[DFT-PBE] NiTaP2 (Pnma, orthorhombic): volume of the conventional unit cell (Z = 4) = 221.3 Å³
[DFT (r2SCAN)] BiRh2Y5 (I4/mcm, tetragonal): volume of the unit cell = 828.8 Å³, number of atoms in the cell = 32
[r²SCAN+U] NbTiCr2O8 (Imm2, orthorhombic): conventional cell volume (Z = 2) = 249.8 Å³
[DFT-PBEsol] TlCu7 (Fm-3m, cubic): conventional cell volume (Z = 4) = 409.6 Å³, volume per atom = 12.80 Å³
[r²SCAN+rVV10] BiMn2Li5P2 (I4/mmm, tetragonal): cell volume V (20 atoms) = 337.6 Å³, volume per atom = 16.88 Å³
[DFT (r2SCAN)] PbPtF6 (R-3m): cell volume (hexagonal axes, 24 atoms) = 326.5 Å³
[DFT (r2SCAN)] lead metatantalate (PbTa2O6) (P4/mmm, tetragonal): unit cell volume = 124.6 Å³, number of atoms in the cell = 9
[r²SCAN+D3(BJ)] Sn3Pt2S8Se2 (P3m1): unit cell volume = 327.6 Å³, number of formula units Z = 1, volume per atom = 21.84 Å³
[rigid-ion Morse (force field)] cubic strontium tin oxide: unit-cell volume = 67.32 Å³, number of formula units Z = 1
[DFT (r2SCAN)] BeCaO2 (I-42d, tetragonal): conventional cell volume (Z = 4) = 161.6 Å³, volume per atom = 10.10 Å³
[r²SCAN+SOC] Mg4PtPdGe2 (P-6m2): conventional cell volume (Z = 1) = 141.4 Å³
[SevenNet-l3i5 (machine-learned potential)] SnIn2PdO6 (R3, rhombohedral): cell volume V (hexagonal axes, 30 atoms) = 393.0 Å³
[PBE+D3(BJ)] CaScNH2 (P-6m2): unit-cell volume (Z = 1) = 90.07 Å³, volume per atom = 18.01 Å³
[r²SCAN+D4] VO2F·H2O (Pc, monoclinic): unit cell volume = 134.0 Å³, number of atoms in the cell = 14, volume per atom = 9.570 Å³
[DFT (r2SCAN)] TlMg4Te30O65 (P1): cell volume = 2956 Å³, number of formula units Z = 2
[rev-vdW-DF2] Ge4SSeTe2 (P2_1/m, monoclinic): unit cell volume = 393.9 Å³, number of atoms in the cell = 16